Calculated properties

[DFT (r2SCAN)] ZrCu2Zn3 (space group No. 191): r.m.s. band velocity at the Fermi level = 0.62 ×10⁶ m/s, ħω_ln = 10 meV, ħω̄_2 = 13 meV, product λ⟨ω²⟩ of electron-phonon coupling strength and mean-square phonon energy = 86 meV², λ-weighted median phonon energy = 9.4 meV, high-energy cut-off of the phonon spectrum = 42 meV
[DFT (r2SCAN)] BaPdPtSb2 (space group No. 139): r.m.s. band velocity at the Fermi level = 0.61 ×10⁶ m/s, ħω_ln = 9.9 meV, ħω̄_2 = 12 meV, product λ⟨ω²⟩ of electron-phonon coupling strength and mean-square phonon energy = 65 meV², λ-weighted median phonon energy = 9.6 meV, high-energy cut-off of the phonon spectrum = 24 meV
[DFT (r2SCAN)] TbCd3 (space group No. 194): r.m.s. band velocity at the Fermi level = 0.59 ×10⁶ m/s, ħω_ln = 8.0 meV, ħω̄_2 = 10 meV, product λ⟨ω²⟩ of electron-phonon coupling strength and mean-square phonon energy = 42 meV², λ-weighted median phonon energy = 9.3 meV, high-energy cut-off of the phonon spectrum = 18 meV